{"compound": "Rh9Y2B6", "space_group": "P6/mmm", "method": "r2SCAN", "g(EF) [per eV per atom]": 0.18}
{"compound": "V2Ti2C3", "space_group": "C2/m", "method": "r2SCAN", "imaginary part of the dielectric constant due to interband transitions at 0.5 eV": 62, "imaginary part of the dielectric constant due to interband transitions at 0.75 eV": 45, "imaginary part of the dielectric constant due to interband transitions at 1 eV": 37, "imaginary part of the dielectric constant due to interband transitions at 1.25 eV": 30, "imaginary part of the dielectric constant due to interband transitions at 1.5 eV": 24, "imaginary part of the dielectric constant due to interband transitions at 2 eV": 17}
{"compound": "PdP2 (palladium diphosphide)", "space_group": "Pa-3", "method": "r2SCAN", "average on-site force constant of Pd [N/m]": 259, "average on-site force constant of P [N/m]": 221}
{"compound": "OsRbCsO2F4", "space_group": "Cm", "system": "-3% biaxial strain in the (001) plane", "method": "MS2", "calculated lowest direct bandgap [eV]": 1.625}
{"compound": "N8H20P4O12", "space_group": "P-1", "method": "r2SCAN+rVV10 shifted to the HSE06 gap", "index of refraction at 43° to the b-axis for a wavelength of 589 nm": 1.54, "refractive index at 589 nm at 15° to the c axis": 1.56, "n (λ = 589 nm, E at 39° to a)": 1.57}
{"compound": "Cu5AuZn6", "space_group": "Cmmm", "method": "r2SCAN", "imaginary part of the dielectric constant due to interband transitions at 0.5 eV": 59, "imaginary part of the dielectric constant due to interband transitions at 0.75 eV": 15, "imaginary part of the dielectric constant due to interband transitions at 1 eV": 6.1, "imaginary part of the dielectric constant due to interband transitions at 1.25 eV": 3.0, "imaginary part of the dielectric constant due to interband transitions at 1.5 eV": 1.8, "imaginary part of the dielectric constant due to interband transitions at 2 eV": 5.5}
{"compound": "HfSiO4", "space_group": "F-43m", "system": "+1.2% uniaxial strain along [110]", "method": "HSE06", "calculated electronic band gap [eV]": 6.27, "experiment": "unstrained HfSiO4 (amorphous): band gap = 6.0 eV"}
{"compound": "SnSc3S6", "space_group": "R-3", "system": "at 300 K", "method": "r2SCAN", "percentage ratio of third-order to harmonic forces under classical thermal sampling": 18, "four-phonon percentage of the total scattering rate of heat-carrying phonons": 4, "percentage of lattice thermal conductivity from wave-like tunnelling": 9}
{"compound": "MnBaGe2S6", "space_group": "C2/c", "method": "r2SCAN", "shear modulus of elasticity [GPa]": 24.2, "Young's modulus [GPa]": 61.8, "ν": 0.28, "crystallographic density Dx [g/cm^3]": 3.72, "K [GPa]": 46.4, "universal anisotropic index": 0.06}
{"compound": "Sn2HfS6", "space_group": "R-3", "system": "at 2 GPa", "method": "LDA", "calculated electronic band gap [eV]": 0.24}
{"compound": "Fd-3m YPt2(110) on P2/c YTaO4(001)", "method": "r2SCAN+rVV10", "minimum atom–atom distance between film and substrate [Å]": 2.21, "interfacial dipole [eV]": -0.306}
{"compound": "alpha-ThSi2-type lanthanum disilicide (103)", "method": "r2SCAN", "E_surf [J m-2]": 0.84}
{"compound": "InPd14Cr", "space_group": "P4/mmm", "method": "r2SCAN", "Bader partial charge averaged over Cr sites [e]": 1.04, "Bader partial charge averaged over Pd sites [e]": -0.14, "Bader partial charge averaged over In sites [e]": 0.90}
{"compound": "MoZr", "space_group": "P4/nmm", "method": "PBEsol", "product of resistivity and electron mean free path along the c direction [10⁻¹⁶ Ω m²]": 12.69}
{"compound": "Zr3Mg2SrN6", "space_group": "C2/m", "method": "SCAN", "remark": "doubtful: it includes the strain energy of another functional's geometry", "enthalpy of mixing ΔH_mix from the R-3m end members SrZrN2 and MgZrN2 [meV/atom]": 93.97}
{"compound": "VYKBr6", "space_group": "P-31c", "method": "r2SCAN+U+rVV10", "K 3p orbital occupancy per atom": 6.0, "barycentre of the filled part of the K 3p band referenced to the valence band edge Ev [eV]": -13.17, "Y 4d orbital occupancy per atom": 1.6, "V 3d orbital occupancy per atom": 3.6, "barycentre of the filled part of the V 3d band referenced to the valence band edge Ev [eV]": -0.73, "Br 4p orbital occupancy per atom": 5.5}
{"compound": "beta-Bi2Rh", "method": "HSE06 + spin-orbit coupling", "σ/τ (undoped, best-conducting axis, 300 K) [×10¹⁸ per Ω m s]": 77, "σ/τ (undoped, best-conducting axis, 600 K) [×10¹⁸ per Ω m s]": 79, "σ/τ (undoped, best-conducting axis, 900 K) [×10¹⁸ per Ω m s]": 82, "relaxation-time-normalized conductivity at 300 K (undoped, second-highest principal value) [×10¹⁸ per Ω m s]": 29, "relaxation-time-normalized conductivity at 600 K (undoped, second-highest principal value) [×10¹⁸ per Ω m s]": 34, "relaxation-time-normalized conductivity at 900 K (undoped, second-highest principal value) [×10¹⁸ per Ω m s]": 39}
{"compound": "ThTlTe2Br", "space_group": "P2_1/m", "method": "r2SCAN+rVV10", "effective hole mass parallel to b [m_e]": 0.58, "hole effective mass at 3° from the a axis [m_e]": 0.72, "hole mass 3° off the ab-plane normal [m_e]": 25}
{"compound": "AuGaSn", "space_group": "F-43m", "method": "HSE06", "remark": "doubtful: it includes the strain energy of another functional's geometry", "ΔHf [eV per atom]": -0.13}
{"compound": "Ti3OCl7", "space_group": "Cm", "method": "r2SCAN+U+rVV10", "hole density-of-states effective mass [m_e]": 12, "hole effective density of states (Nv) at 300 K [per cm³]": 1.1e+21, "E(VB) − E(VB−1) in the spin channel of the valence-band maximum [eV]": 0.13}
{"compound": "UCeH2I4", "space_group": "P-6m2", "method": "r2SCAN+rVV10", "cohesive energy Ec [eV per atom]": 3.83, "crystallographic density Dx [g/cm^3]": 6.42}
{"compound": "GaIrYCa", "space_group": "Amm2", "method": "r2SCAN", "g(EF) [per eV per atom]": 0.64}
{"compound": "PuNpRb2O6", "space_group": "Fm-3m", "method": "r2SCAN", "dNN(Np–O) [Å]": 2.08, "dNN(Pu–O) [Å]": 2.23, "dNN(Rb–O) [Å]": 3.05}
{"compound": "GeCl2 (germanium(II) chloride)", "space_group": "C2/c", "method": "r2SCAN", "r2SCAN-calculated gap in the absence of spin-orbit effects [eV]": 2.45}
{"compound": "FeOF (iron oxyfluoride)", "space_group": "P4_2/m", "method": "r2SCAN+U", "lattice vibrational free energy at 50 K [meV/atom]": 62, "lattice vibrational free energy at 100 K [meV/atom]": 61, "lattice vibrational free energy at 200 K [meV/atom]": 53, "lattice vibrational free energy at 298 K [meV/atom]": 37, "lattice vibrational free energy at 600 K [meV/atom]": -49, "lattice vibrational free energy at 1000 K [meV/atom]": -219}
{"compound": "NiZr3", "space_group": "P4/mmm", "method": "r2SCAN", "shear modulus of elasticity [GPa]": 45.0, "Young's modulus [GPa]": 119, "ν": 0.33, "crystallographic density Dx [g/cm^3]": 7.05, "K [GPa]": 113, "universal anisotropic index": 0.43}
{"compound": "Pd5CoTi2", "space_group": "Cmcm", "method": "r2SCAN", "crystallographic density Dx [g/cm^3]": 9.92, "cohesive energy Ec [eV per atom]": 4.85, "density of states at the Fermi level [per eV per atom]": 0.485}
{"compound": "Ag3Pt", "space_group": "Pm-3m", "method": "SCAN", "cell volume per atom [Å^3/atom]": 16.4}
{"compound": "ErAs on ZnO(0001)", "method": "r2SCAN with HSE06 band edges", "remark": "this method failed its lab check; 4f levels left out", "φBn [eV]": -1.13, "φBp [eV]": 3.63}
{"compound": "ordered Mg0.5Hg0.5SnAs2", "space_group": "I-4", "system": "Mn substitutional on Sn, site 2b at 0 0 0.5, in the growth that favours it most", "method": "r2SCAN+rVV10 with HSE06 band edges", "remark": "further charges may be stable", "defect formation energy at mid-gap [eV]": 1.46}
{"compound": "BaAu2GeSe2S2", "space_group": "C2", "method": "r2SCAN+rVV10", "band gap pressure coefficient [meV/GPa]": -138, "calculated band gap volume deformation potential [eV]": 4.65, "calculated slope of the minimum direct gap vs. ln(V/V0) [eV]": 5.21, "K [GPa]": 33.7}
{"compound": "Ba3Si2As4", "space_group": "C2/c", "system": "at 600 K", "method": "r2SCAN+rVV10", "phonon thermal conductivity [W m⁻¹ K⁻¹]": 0.75, "isotope-pure lattice thermal conductivity (LTC) [W m⁻¹ K⁻¹]": 0.76, "κph with boundary scattering for 100 nm grains [W m⁻¹ K⁻¹]": 0.64, "lattice thermal diffusivity (D_lat) [mm²/s]": 0.56, "constant-volume volumetric heat capacity ρc_v [MJ/(m³ K)]": 1.35, "heat-capacity-weighted relative anharmonic linewidth (% of phonon frequency)": 4.1}